crystal	symmetry	theory	remark	result
CsAg$_2$PaTe$_4$ (cesium silver protactinium telluride)	#12	r²SCAN	-	enthalpy of formation -0.84 eV per atom
LaCuGaAl$_2$ intermetallic	#44	HSE06	-	calculated energy gap 0.00 eV
Mg$_4$Ag$_3$AuSb$_4$ (magnesium silver gold antimonide)	#120	r2SCAN+rVV10	-	calculated energy gap 0.00 eV
AgP$_2$ (silver phosphide)	#14	r2SCAN+SOC	The undoped crystal's own electrons and holes change the coefficient by 10 μV/K or more up to 10¹⁸ per cm³ at 900 K, and the second set's often at heavier doping and lower temperature too. Those values hang on the gap, and on giving electrons and holes the same relaxation time. r2SCAN usually makes a gap too narrow. HSE06 gives these bands a gap of 1.23 eV	intrinsic S(600 K) along the σ$_{max}$ axis 225 μV K⁻¹; intrinsic S(900 K) along the σ$_{max}$ axis 160 μV K⁻¹; intrinsic thermopower along the second most conductive direction at 600 K 134 μV K⁻¹; intrinsic thermopower along the second most conductive direction at 900 K 86 μV K⁻¹; zero-doping Seebeck coefficient at 600 K in the third most conductive principal direction -322 μV K⁻¹; zero-doping Seebeck coefficient at 900 K in the third most conductive principal direction -124 μV K⁻¹